DFT results

Formula	Space group	Functional	Result
CeRu4P12	Im-3	LDA	unit-cell volume (Z = 2) 505.9 Å³
WGdN3	Pna21	r²SCAN	cell volume (20 atoms) 244.8 Å³
Al3Ni2Sc3	P-62m	r²SCAN	conventional cell volume (Z = 1) 136.3 Å³; volume per atom 17.04 Å³
AlIn2ScN4	R3m	mBEEF	unit cell volume (hexagonal axes) 269.3 Å³; number of formula units Z 3; volume per atom 11.22 Å³
KHI2	I4/mcm	r²SCAN	cell volume 559.6 Å³; number of atoms in the cell 16; volume per atom 34.97 Å³
Ta5Ge	P2/m	r²SCAN	unit cell volume (Z = 1) 104.8 Å³
vacancy-ordered double perovskite WRb2Cl6	-	MACE-MPA-0 (machine-learned potential)	cell volume V 1094 Å³; number of atoms in the cell 36; volume per atom 30.38 Å³
Sc2InN3	Pmmn	PBEsol	unit cell volume (12 atoms) 139.4 Å³; volume per atom 11.62 Å³
hcp Au	-	OFR2	volume of the conventional unit cell (2 atoms) 34.40 Å³
Co3PtTe8	C2/m	r2SCAN+rVV10	conventional cell volume (Z = 2) 556.1 Å³
cubic PbZrO3	Pm-3m	PBEsol	conventional cell volume 71.02 Å³; number of atoms in the cell 5
Zn3PbSe4	P-43m	PBEsol	unit cell volume 208.2 Å³; number of formula units Z 1